Simulation summary

crystal & symmetry & functional & result \\
\hline
Au$_2$AgZn & P4/mmm, tetragonal & rMS-RPBEl & volume of the unit cell (Z = 1) 65.45 Å³ \\
TlCu$_3$S$_2$ & C2/m, monoclinic & DFT-r2SCAN & cell volume (24 atoms) 431.7 Å³ \\
SrCaRu$_2$O$_6$ & I$\bar{4}$2m, tetragonal & DFT-PBE & cell volume 240.7 Å³; number of formula units Z 2 \\
MoSe$_3$ (molybdenum triselenide) & Imma, orthorhombic & PET-MAD-S 1.6 (machine-learned potential) & unit-cell volume 369.9 Å³; number of formula units Z 4 \\
Sr$_4$TeSe$_3$ & Pm$\bar{3}$m, cubic & PET-OMat-S (machine-learned potential) & unit cell volume 264.8 Å³; number of formula units Z 1 \\
InGa$_3$Sb$_4$ & P$\bar{4}$m2, tetragonal & DFT-PBEsol & unit cell volume 240.7 Å³; number of formula units Z 1; volume per atom 30.08 Å³ \\
Ta$_2$AlB & P6$_3$/mmc, hexagonal & SCAN & cell volume V 118.3 Å³; number of formula units Z 2 \\
Hg$_3$Mn$_4$S$_3$Te$_4$ & R3m, rhombohedral & DFT-PBEsol & cell volume (hexagonal axes, Z = 3) 1166 Å³ \\
Li$_2$WF$_6$ & P$\bar{3}$1c, trigonal & PET-MAD-S 1.6 (machine-learned potential) & cell volume V (18 atoms) 199.4 Å³ \\
Cs$_4$Au$_2$AsSb & Amm2, orthorhombic & DFT-PBEsol & cell volume 605.0 Å³; number of formula units Z 2 \\
Ca$_3$MgSc$_2$Ag$_6$ & I4mm, tetragonal & DFT-PBEsol & conventional cell volume 513.9 Å³; number of formula units Z 2 \\
La$_4$RhLi$_3$ & Pmm2, orthorhombic & DFT-PBEsol & conventional cell volume 216.8 Å³; number of atoms in the cell 8 \\
Sr4Pd4Sb3As & Imm2 & PET-OMAD-S (machine-learned potential) & volume of the unit cell (24 atoms) 617.7 Å³; volume per atom 25.74 Å³ \\
Ag$_2$AuVTe$_4$ & P$\bar{4}$2m, tetragonal & DFT-PBEsol & unit cell volume (8 atoms) 241.8 Å³ \\
TiNi$_4$Ir & C2/m, monoclinic & DFT-r2SCAN & unit cell volume 141.5 Å³; number of formula units Z 2 \\
Cs$_4$SSe & R$\bar{3}$m, rhombohedral & DFT-r2SCAN & unit-cell volume (hexagonal axes) 860.7 Å³; number of formula units Z 3; volume per atom 47.82 Å³ \\
PbSnGe$_2$ & P$\bar{4}$m2, tetragonal & DFT-PBEsol & volume of the unit cell (4 atoms) 119.7 Å³ \\
InSnSbTe & R3m, rhombohedral & r2SCAN+rVV10 & volume of the unit cell (hexagonal axes, Z = 3) 349.0 Å³; volume per atom 29.08 Å³ \\
NbRuS4 & Pnma & r2SCAN+rVV10 & conventional cell volume 412.8 Å³; number of formula units Z 4 \\
LaIrAl$_2$Si & I4mm, tetragonal & DFT-r2SCAN & volume of the conventional unit cell 193.9 Å³; number of atoms in the cell 10 \\
Cs$_2$Ag$_2$F$_9$ & C2/m, monoclinic & DFT-r2SCAN & volume of the conventional unit cell (26 atoms) 522.6 Å³; volume per atom 20.10 Å³ \\
Ca4Pd3PtIn2 & P1 & DFT-HSE06 & volume of the conventional unit cell 232.1 Å³; number of atoms in the cell 10; volume per atom 23.21 Å³ \\
TiNbAlC & P$\bar{3}$m1, trigonal & PET-OMat-S (machine-learned potential) & unit cell volume 115.4 Å³; number of atoms in the cell 8 \\
YAl$_6$BN$_8$ & P3m1, trigonal & DFT-PBEsol & cell volume 171.3 Å³; number of formula units Z 1 \\
LaPdGa$_3$ & I4mm, tetragonal & DFT-r2SCAN & conventional cell volume 200.3 Å³; number of atoms in the cell 10 \\
Mg4PdPt & I4/mcm & DFT-PBE & unit cell volume 472.8 Å³; number of atoms in the cell 24 \\
LiWO$_3$ & R3c, rhombohedral & DFT-r2SCAN & cell volume (hexagonal axes) 311.4 Å³; number of atoms in the cell 30 \\
MgLi$_2$SiS$_2$Se$_2$ & C2, monoclinic & DFT (LDA) & unit cell volume (16 atoms) 331.9 Å³ \\
Sc$_2$PSb & P6$_3$/mmc, hexagonal & optB88-vdW & unit cell volume 175.4 Å³; number of formula units Z 2 \\
Sc$_3$Co$_2$Si$_3$ & Cmcm, orthorhombic & DFT-r2SCAN & unit cell volume 497.9 Å³; number of atoms in the cell 32 \\
Nb$_2$GaC (niobium gallium carbide) & R3m, rhombohedral & DFT-r2SCAN & cell volume (hexagonal axes, 12 atoms) 173.0 Å³ \\
SrLa2GeSe2 & I4mm & r2SCAN+rVV10 & unit cell volume (Z = 2) 356.9 Å³ \\